Computed values

triclinic Ta2Tl4S11 (P-1, no. 2)
functional: HSE06
cell volume V: 959.8 Å³
number of formula units Z: 2